Simulation summary

Q: What does r2SCAN+SOC give for electrons in Ho(OH)3 in P63/m?
A: The thermopower at 300 K for a doping level of 1e+18 cm⁻³ is -421 uV/K, the thermopower at 300 K for a doping level of 1e+19 cm⁻³ is -229 uV/K and the thermopower at 300 K for a doping level of 1e+20 cm⁻³ is -78 uV/K.

Q: What does r²SCAN give for the (100) surface of BaLaS2F in P4/nmm (4.2 Å film)?
A: The valence band maximum below the vacuum level is 5.48 eV.